Computed values

Task: estimate the r²SCAN result for WRuIrCo [Pmmm, orthorhombic].
Answer: unit-cell volume 53.41 Å³ and number of atoms in the cell 4